| Formula | Space group | Case | Functional | Remark | Surface energy γ [J/m²] |
|---|---|---|---|---|---|
| Ti$_2$NbPt$_3$(001) surface | Imma, orthorhombic | 11.8 Å thick film | PBEsol | - | 2.61 |
| NiCoO$_2$(010) surface | C2/m, monoclinic | - | r2SCAN | - | 1.45 |
| LaVOSe$_2$(010) surface | C2/m, monoclinic | 7.8 Å thick film | r2SCAN | - | 0.86 |
| In$_3$GaAs$_2$Sb$_2$(100) surface | C2/m, monoclinic | 6.7 Å thick film | r2SCAN | doubtful: it includes the strain energy of another functional's geometry | 0.66 |
| BaAu$_2$Al(101) surface | Pnma, orthorhombic | terminated by Ba over Au | r2SCAN | - | 0.77 |
| ZrNiCuSi2 | I-4m2 | (100) surface, 3.7 Å film | r2SCAN+rVV10 | - | 2.36 |
| phosphorus pentoxide (P$_2$O$_5$) | P4$_1$22, tetragonal | (110) face | r2SCAN | - | 0.36 |
| hexagonal zirconium monoxide(11-22) surface | P-62m, hexagonal | - | PBEsol | - | 1.80 |
| Y2Ge2O7 | P41212 | (201) surface | r2SCAN | perhaps lowered by a distortion | 1.38 |
| trititanium pentoxide (Ti$_3$O$_5$) | C2/m, monoclinic | (001) face | r2SCAN | - | 0.89 |
| WRh$_2$(001) surface | I4$_1$/amd, tetragonal | 11.5 Å thick film | HSE06 | doubtful: it includes the strain energy of another functional's geometry | 3.49 |
| BNO$_4$(100) surface | P2$_1$, monoclinic | - | r2SCAN+rVV10 | - | 0.14 |
| rutile rhodium dioxide(110) surface | - | terminated by O over Rh$_2$O$_2$ | r2SCAN | - | 1.48 |
| perovskite LuGaO$_3$(100) surface | - | 11.0 Å thick film | HSE12s+SOC | doubtful: it includes the strain energy of another functional's geometry | 1.44 |
| D022 NbPd3 | I4/mmm | (114) surface | r2SCAN | - | 2.19 |
| AgSi2P3 | Imm2 | (112) surface | r2SCAN+rVV10 | - | 0.92 |